Computed values

We ran DFT-r2SCAN on Ir$_3$Rh$_3$Ca$_2$B$_4$ (P2/m) and found that its interband imaginary permittivity ε″ at 3 eV is 12 and its interband imaginary permittivity ε″ at 5 eV is 8.0.
We ran DFT-r2SCAN on Pt$_5$Ru$_2$La$_{12}$ (C2/m) and found that its La 5d partial density of states at the Fermi level per eV per La atom is 0.94, its La 4f partial density of states at the Fermi level per eV per La atom is 0.097, its Ru 4d partial density of states at the Fermi level per eV per Ru atom is 0.24 and its Pt 5d partial density of states at the Fermi level per eV per Pt atom is 0.10.
We ran DFT-r2SCAN on TiTa3Al2C2 (P3m1) and found that its L* (CIELAB colour) is 72, its redness (a*) is 5, its b* (CIELAB color) is 1 and its chroma C* is 5.
We ran r2SCAN with HSE06 band edges on a zinc-site vacancy in Zn$_4$B$_6$O$_{13}$ (I$\bar{4}$3m) and found that its zero-phonon line for electron capture in charge state -1 is 2.85 eV, its relaxation energy for electron capture in charge state -1 is 1.45 eV, its average phonon energy ⟨ħω⟩ for electron trapping at a defect of charge -1 is 112 meV, its lower bound on the Huang–Rhys factor S for electron capture in charge state -1 is 12.9, its classical barrier height E$_b$ for radiationless electron capture at defect charge -1 is 0.34 eV and its vertical emission energy for radiative electron capture by the -1 state is 1.40 eV.
We ran DFT-r2SCAN on Ir$_3$VTi$_4$ (Pmmm) and found that its n(Ti 3d) per atom summed over filled states is 2.9, its occupied Ti 3d band centre relative to E$_F$ is -2.68 eV, its n(V 3d) per atom summed over filled states is 4.1, its occupied V 3d band centre relative to E$_F$ is -1.25 eV, its n(Ir 5d) per atom summed over filled states is 7.9 and its occupied Ir 5d band centre relative to E$_F$ is -4.03 eV.
Experimentally, MgSiN2 (Pna21) has a density of 3.12 g/cm³ (X-ray density, X-ray powder diffraction). When chalcopyrite MgSiN$_2$ is calculated with DFT-r2SCAN, the density is 3.167 g/cm³, the avg. NN distance r$_{NN}$ is 1.835 Å, the cell parameter a is 4.588 Å, the cell parameter along the c axis is 8.013 Å and the ⟨d⟩ from the Mg site to its 4 NNs is 2.090 Å.
We ran DFT-HSE06 on the Cd 3d5/2 core level of chalcopyrite CdGeP$_2$ and found that its binding energy relative to the valence band maximum is 401.97 eV.
We ran DFT-r2SCAN on WTi$_2$ (P$\bar{3}$m1) and found that its largest magnetic moment from the spin density integrated over an atomic sphere is 0.44 μ_B.
We ran r2SCAN+SOC on CrFeRh6 (P4/mmm) and found that its spin magnetization μ₀M is 0.25 T.
When CoNpGe (P$\bar{1}$) is calculated with DFT-r2SCAN, the Np 6d partial density of states at the Fermi level per eV per Np atom is 0.42, the Np 5f partial density of states at the Fermi level per eV per Np atom is 0.62, the Co 3d partial density of states at the Fermi level per eV per Co atom is 0.76, the Ge 4s partial density of states at the Fermi level per eV per Ge atom is 0.009 and the Ge 4p partial density of states at the Fermi level per eV per Ge atom is 0.37.
When AlPt$_2$Ti$_2$Sb (I$\bar{4}$2d) (T = 600 K) is calculated with DFT-r2SCAN, the cubic-to-harmonic force ratio in percent at classical thermal displacements is 20, the four-phonon percentage of the total scattering rate of heat-carrying phonons is 5 and the tunnelling contribution as a percentage of thermal conductivity is 3.
When a (10$\bar{1}$0)-oriented surface of Ni$_5$Mo (P$\bar{6}$2m) (7.5-Å-thick slab) is calculated with PET-OMat-S (machine-learned potential), the specific surface energy is 2.44 J/m².
We ran DFT-r2SCAN on GaCuZr$_4$ (I422) and found that its N(E) within ~0.4 eV of E$_F$ is 0.968 states/eV per atom.
We ran DFT-r2SCAN on Li$_2$S$_5$O$_{16}$ (C2/c) and found that its formation energy is -1.44 eV/atom.
We ran r2SCAN with HSE06 band edges on Si on Ga's site in Ag2GaBO4 (I-4) and found that its donor ionization energy (+/0) is 0.04 eV.
When Cr$_2$Mg$_3$O$_8$ (C222$_1$) is calculated with r2SCAN+U shifted to the HSE06 gap, the calculated excess of the optical onset over the energy gap is 0.00 eV, the absorption threshold for vertical transitions at α = 10 μm⁻¹ is 2.14 eV, the α$_{dir}$(589 nm) is 0.00 per μm and the ideal solar cell efficiency η (thickness L = 0.5 μm, direct absorption) is 15.6 %.
When Ca2MnHfO6 (P21/c) is calculated with r2SCAN+U and HSE06, the max. polar LO freq. is 766 cm-1.
We ran PET-MAD-S 1.6 (machine-learned potential) on GaCdInF$_6$ (P312) and found that its volume per atom is 17.2 Å^3/atom.
In the lab, unstrained GaN (P63mc) shows a band gap of 3.44 eV (direct). We ran DFT-HSE06 on wurtzite GaN (P63mc) (+3% shear strain between [0001] and [1-100]) and found that its calculated VBM–CBM gap is 3.12 eV.
When V3OF11 (Pc) is calculated with DFT-HSE06, the calculated smallest direct gap is 3.76 eV.
We ran DFT-r2SCAN on Au$_2$Dy$_5$Sb (I4/mcm) and found that its interstitial electron count per f.u. is 0.11.
We ran HSE06+D3 on Sn$_3$TiSSe$_7$ (P3m1) and found that its volume per atom is 25.2 Å^3/atom.
We ran DFT-r2SCAN on a (010)-oriented surface of Ag$_2$GeTe$_3$ (Cc) (20.0-Å-thick slab) and found that its avg. NN distance r$_{NN}$ is 2.641 Å, its distance between the top and bottom atomic planes of the slab is 18.77 Å and its minimum interatomic distance is 2.530 Å.
We ran r2SCAN+U on SnMnZnF$_6$ (P$\bar{3}$1c) and found that its n(Zn 3d) per atom summed over filled states is 10, its Zn 3d-band center vs. VBM (occupied states) is -5.00 eV, its n(Mn 3d) per atom summed over filled states is 5.1, its Mn 3d-band center vs. VBM (occupied states) is -2.14 eV, its n(Sn 5s) per atom summed over filled states is 1.9 and its Sn 5s-band center vs. VBM (occupied states) is -3.78 eV.
We ran DFT-PBEsol on PdIrGe$_2$Si$_2$ (R$\bar{3}$m) and found that its N(E) within ~0.2 eV of E$_F$ is 0.252 states/eV per atom.
We ran r2SCAN+rVV10 on C28H20CoN8O12 (C2) and found that its electron effective mass m* is 18.00 m0.
When a PbFI/MoSSe van der Waals heterostructure is calculated with r2SCAN+rVV10, the binding energy per unit area is 12.85 meV/Å^2, the van der Waals gap is 3.681 Å and the interfacial dipole is -0.079 eV.
We ran DFT-HSE06 on Mg2Mn3O8 (C2/m) and found that its calculated smallest direct gap is 3.85 eV.
When La12InSi6 (Im-3) is calculated with DFT-r2SCAN, the asymmetry parameter of the electric field gradient at Si is 0.01.
We ran DFT-r2SCAN on Nd2Ir7 (R-3m) and found that its 450 nm reflectance is 60 %, its 550 nm reflectance is 65 %, its 633 nm reflectance is 65 % and its 650 nm reflectance is 65 %.
When Al$_6$P$_5$As (P3m1) (under 1 GPa) is calculated with DFT (LDA), the calculated minimum direct band gap is 2.134 eV.
We ran DFT-r2SCAN on ReBaO$_4$Cl (Pmn2$_1$) and found that its energy above the ground-state hull is 0.0 meV atom⁻¹, its cohesive energy (E$_{coh}$) is 5.57 eV/atom, its density is 5.38 g/cm³ and its ΔH$_f$ (incl. SOC) is -2.378 eV/atom.